Calculated properties

Calculations on thorium aluminum silicide (ThAlSi2) [P-6m2, #187] with DFT-r2SCAN yield a magnetic moment per formula unit of 0.00 μB.
Calculations on NaGd(SO4)2·H2O [P3_221, #154] with DFT-r2SCAN yield a net moment per formula unit of 7.00 μB.
With DFT (LDA), we obtain for LaMn2GeSi [I4mm, #107] (remark: other calculations of this phase find no net moment) a total magnetic moment of 3.25 μB/formula unit.
With DFT-r2SCAN, we obtain for MgZn2-type KAu2 a magnetic moment per formula unit of 0.00 μB.